TiVW6 (space group P4/mmm); DFT-r2SCAN; density of states at the Fermi level: 0.51 per eV per atom
Y2CuAl7 (space group P4mm); DFT-r2SCAN; absorption cross section per unit volume of a small sphere in water from 400 to 700 nm: 10 μm²/μm³; absorption cross section per unit volume of a small sphere in water from 700 to 1350 nm: 3.9 μm²/μm³
PtMnSc₂C (space group P4/mmm); DFT-r2SCAN; plasma frequency: 4.03 eV; RMS Fermi velocity: 5.47 ×10⁵ m/s; resistivity–mean free path product (ρλ): 17.3 ×10⁻¹⁶ Ω m²; lowest Drude plasma frequency: 3.57 eV; largest intraband plasma frequency: 4.82 eV; figure of merit ρλ along the optimal transport axis: 13.2 ×10⁻¹⁶ Ω m²
LaAuN (space group P4/nmm); DFT-r2SCAN; principal EFG component V_zz at the La site: 8.37 ×10²¹ V/m²; asymmetry parameter η of the La EFG tensor: 0.00; magnitude of the La quadrupole coupling constant: 41.7 MHz; maximum lanthanum nuclear quadrupole resonance (NQR) frequency: 8.93 MHz; principal EFG component V_zz at the N site: 5.19 ×10²¹ V/m²; asymmetry parameter η of the N EFG tensor: 0.00
AlIn₂NaCl₆ (space group P3̄m1); r²SCAN+rVV10; calculated smallest valence-to-conduction band separation at the same k-point: 4.02 eV
In₃Hg₂Ag₃Te₈ (space group P4̄), (102)-oriented surface, top layer AgHgIn₂Te₄, then Ag₂HgInTe₄ and, on the other side, top layer Ag₂HgInTe₄, then AgHgIn₂Te₄; r²SCAN+rVV10; avg. surface energy γ_s: 0.40 J/m2; average isotropic surface stress (positive = tensile): 0.4 N/m
lead(II) oxide (space group Aem2); r²SCAN and r²SCAN+rVV10; ε_inf: 6.74; refraction index: 2.60; n_max − n_min: 0.255; electronic zero-frequency reflectivity R(0): 0.197; optical polarizability: 5.86 Å³ per formula unit; highest LO frequency of the IR-active modes: 533 1/cm; vs experiment: PbO (litharge, P4/nmm): refractive index 2.665; PbO (phase not stated): size of the birefringence 0.13
MnBe₂F₆ (space group C2/c); r²SCAN+U; hull distance: 18 meV atom⁻¹; density: 2.91 g/cc
CoNa₅O₂S (space group P4/mmm); r²SCAN + spin-orbit coupling; Co orbital moment for magnetization along the c axis: 0.010 Bohr magnetons; orbital magnetic moment of cobalt with spins along the a axis: 0.071 Bohr magnetons
InY₄Te₂ (space group Cmcm); r²SCAN+rVV10; average interband ε₂ between 800 and 2500 nm: 21
AgPd₃Ca₄ (space group Pmm2); DFT-r2SCAN; worst-axis ρ_0λ: 25.9 ×10⁻¹⁶ Ω m²
Fe₇Mn₆ (space group R3̄m), (101̄4)-oriented surface; DFT-r2SCAN; WF: 4.13 eV
NaI (space group Fm-3m); DFT-HSE06; TO phonon frequency at Γ: 106 1/cm; vs experiment: zone-centre TO phonon 115.7 cm⁻¹ (300 K)
yttrium scandate (001) with an aluminum arsenide (110) overlayer; r²SCAN+rVV10 with HSE06 band edges; valence-band edge of AlAs above that of YScO₃: 2.70 eV; conduction-band edge of AlAs above that of YScO₃: -1.62 eV
AlGaAuNb (space group Pmmm); DFT-r2SCAN; absorption cross section per unit volume of a small sphere in water from 400 to 700 nm: 12 μm²/μm³; absorption cross section per unit volume of a small sphere in water from 700 to 1350 nm: 7.1 μm²/μm³
Zn₄Ag₃Pt (space group P4/mmm), (110)-oriented surface, film thickness 8.2 Å; DFT-HSE06 (remark: doubtful); density of states N(E) averaged over approximately E_F ± 0.2 eV: 0.260 states/eV per atom
ordered Ga₀.₇₅Al₀.₂₅P (space group P4̄3m), P vacancy defect (Vac_P); r²SCAN with HSE06 band edges (remark: further charges may be stable); zero-phonon transition energy for hole capture by the q = 0 defect: 1.21 eV; reorganization energy for hole capture by the q = 0 defect: 0.49 eV; avg. phonon energy (h⁺ capture at q = 0): 21 meV; lower-bound Huang-Rhys factor for capture of a hole by the defect with charge 0: 23.8; classical hole capture barrier (q = 0): 0.27 eV; emission peak energy for radiative hole capture in charge state 0: 0.72 eV
UBa₆O₈ (space group Fm3̄m); r²SCAN+U; average volume of barium atoms by Bader partitioning: 27.0 Å³; average volume of uranium atoms by Bader partitioning: 15.5 Å³; average volume of oxygen atoms by Bader partitioning: 18.4 Å³
K₂ZnMgF₆ (space group Fm3̄m), with the lattice vectors of MgZnTl₂F₆; DFT-r2SCAN; frequency of the lowest Γ-point optical mode (negative values denote imaginary frequencies): 84.66 1/cm; relative permittivity ε_r (electronic contribution, averaged over directions): 2.099; isotropically averaged refractive index n(λ → ∞): 1.449; birefringence Δn (n_e − n_o): 0.000
LaBa₅O₆ (space group C2/m); DFT-r2SCAN (remark: may be too low, without LO-TO splitting); maximum phonon wavenumber: 378 1/cm
Cu2HgSnS4 (space group I-42m), -0.8% uniaxial strain along [100]; MACE-MPA-0 (machine-learned potential) (remark: without LO-TO splitting); maximum zone-center phonon frequency (no LO-TO splitting): 316 1/cm
AlCuPtSc (space group F4̄3m); DFT-r2SCAN; wavelength at the reflectance minimum: 400 nm; minimum reflectance of the dip: 32 %
Tl₂SCl₄Br₂ (space group I4/mmm); DFT-HSE06; formation energy: -0.48 eV atom⁻¹
cubic Laves phase Al₂Sc; r²SCAN+rVV10; formation energy: -0.53 eV atom⁻¹; vs experiment: formation enthalpy -141.6 kJ/mol (reaction calorimetry)
AgLi₃Br₃I (space group Cm); r²SCAN+SOC; effective mass of electrons: 0.38 m₀
CaTe₂F₁₀ (space group C2/c), n-type conduction; r²SCAN + spin-orbit coupling; maximum PF/τ at 300 K: 8.3 ×10¹⁰ W/(m K² s); maximum PF/τ at 600 K: 11 ×10¹⁰ W/(m K² s); maximum PF/τ at 900 K: 11 ×10¹⁰ W/(m K² s)
scandium vanadate (100) with a nickel chloride (0001) overlayer; r²SCAN+rVV10; ideal work of separation: 0.259 J/m2; shortest film–substrate distance: 3.07 Å; interfacial dipole: -0.131 eV
Rh₅Y₂B₂Sb (space group P4/mbm); DFT-r2SCAN; partial DOS of Y 4d states at E_F per eV and Y atom: 0.17; partial DOS of Rh 4d states at E_F per eV and Rh atom: 0.33; partial DOS of B 2p states at E_F per eV and B atom: 0.11; partial DOS of Sb 5s states at E_F per eV and Sb atom: 0.072; partial DOS of Sb 5p states at E_F per eV and Sb atom: 0.20
Pt₂Mg₃Sr (space group C2/m); DFT-r2SCAN; imaginary dielectric function ε_2 (interband only) at 0.5 eV: 90; imaginary dielectric function ε_2 (interband only) at 0.75 eV: 56; imaginary dielectric function ε_2 (interband only) at 1 eV: 38; imaginary dielectric function ε_2 (interband only) at 1.25 eV: 28; imaginary dielectric function ε_2 (interband only) at 1.5 eV: 21; imaginary dielectric function ε_2 (interband only) at 2 eV: 13
Ti₂NpRb₃O₈ (space group P3̄m1); r²SCAN shifted to the HSE06 gap; refractive index perpendicular to the c axis at 589 nm: 1.85; refractive index n in the crystallographic c direction at λ = 589 nm: 1.91
AlPtPdLa (space group R3m); DFT-r2SCAN; partial DOS of La 5d states at E_F per eV and La atom: 0.69; partial DOS of La 4f states at E_F per eV and La atom: 0.098; partial DOS of Pd 4d states at E_F per eV and Pd atom: 0.14; partial DOS of Pt 5d states at E_F per eV and Pt atom: 0.18; partial DOS of Al 3p states at E_F per eV and Al atom: 0.66
Ga₂In₂Zn (space group R3̄m); DFT-r2SCAN; reflectance at a wavelength of 450 nm: 91 %; reflectance at a wavelength of 550 nm: 91 %; reflectance at a wavelength of 633 nm: 91 %; reflectance at a wavelength of 650 nm: 91 %